bismutocolumbite (NbBiO4) / PBEsol / formation energy -2.17 eV/atom
W3Ta2NbAl2 (Pm) / HSE06 / formation energy -0.14 eV/atom
Zn2PbRb2S4 (C2/m, monoclinic) / PBEsol / formation energy -0.90 eV/atom
CoSF (P3m1) / HSE06 (remark: doubtful: it includes the strain energy of another functional's geometry) / formation energy -1.17 eV/atom
ordered Ba0.8Sr0.2In (P4/mmm, tetragonal) / r2SCAN / formation energy -0.53 eV/atom
Au4Y (I4/mmm, tetragonal) / r2SCAN / formation energy -0.58 eV/atom
PdIr3Ca2Ge4 (P-4m2, tetragonal) / r2SCAN / formation energy -0.68 eV/atom
HfScAgS4 (Imma, orthorhombic) / r2SCAN / formation energy -1.62 eV/atom
Nb4ScZrHf2 (Cmm2, orthorhombic), SL with (m, n) = (2, 2) / optB86b-vdW (remark: doubtful: it includes the strain energy of another functional's geometry) / formation energy 0.10 eV/atom
AlRbO2 (Fd-3m, cubic) / r2SCAN / formation energy -2.77 eV/atom
N2O (Pnma, orthorhombic) / r2SCAN+rVV10 / formation energy 0.05 eV/atom
TlCu3Se2 (C2/m) / HSE06 (remark: doubtful: it includes the strain energy of another functional's geometry) / formation energy -0.32 eV/atom
inverse Heusler GaCoFe2 / B3LYP / formation energy -0.03 eV/atom
Ba4Cu2Au (P1), P1 order / r2SCAN / formation energy -0.17 eV/atom
GaPt12Pd3 (P4/mmm, tetragonal) / r2SCAN / formation energy -0.13 eV/atom
Al2CO5 (P-1, triclinic) / r2SCAN+rVV10 / formation energy -2.59 eV/atom